DFT results

formula & space group & method & result \\
\hline
Hf$_{2}$MoGa & #123 & r2SCAN & orbital-resolved DOS at E$_{F}$ for Hf 5d (eV⁻¹ per Hf atom) 0.46; orbital-resolved DOS at E$_{F}$ for Mo 4d (eV⁻¹ per Mo atom) 0.43; orbital-resolved DOS at E$_{F}$ for Ga 4s (eV⁻¹ per Ga atom) 0.014; orbital-resolved DOS at E$_{F}$ for Ga 4p (eV⁻¹ per Ga atom) 0.21 \\
Ca$_{2}$AuP & #38 & r2SCAN & orbital-resolved DOS at E$_{F}$ for Ca 3d (eV⁻¹ per Ca atom) 0.11; orbital-resolved DOS at E$_{F}$ for Au 5d (eV⁻¹ per Au atom) 0.009; orbital-resolved DOS at E$_{F}$ for P 3p (eV⁻¹ per P atom) 0.11 \\
Ba$_{2}$SnTaO$_{6}$ & #87 & r2SCAN & orbital-resolved DOS at E$_{F}$ for Ba 5d (eV⁻¹ per Ba atom) 0.016; orbital-resolved DOS at E$_{F}$ for Sn 5s (eV⁻¹ per Sn atom) 0.85; orbital-resolved DOS at E$_{F}$ for Sn 5p (eV⁻¹ per Sn atom) 0.018; orbital-resolved DOS at E$_{F}$ for Ta 5d (eV⁻¹ per Ta atom) 0.16; orbital-resolved DOS at E$_{F}$ for O 2p (eV⁻¹ per O atom) 0.12 \\
SrNiPtAl$_{5}$ & #44 & r2SCAN & orbital-resolved DOS at E$_{F}$ for Sr 4d (eV⁻¹ per Sr atom) 0.26; orbital-resolved DOS at E$_{F}$ for Ni 3d (eV⁻¹ per Ni atom) 0.28; orbital-resolved DOS at E$_{F}$ for Pt 5d (eV⁻¹ per Pt atom) 0.16; orbital-resolved DOS at E$_{F}$ for Al 3p (eV⁻¹ per Al atom) 0.25 \\